Simulation summary

Formula & Space group & Case & Method & Result \\
\hline
orthorhombic cobalt monosilicide & Pnma & -2.4% biaxial strain in the (001) plane & DFT-LDA & theoretical energy gap 0.00 eV \\
Y3Pd2Au3 & P4/mmm & - & r2SCAN+rVV10 & enthalpy of formation -0.89 eV/atom \\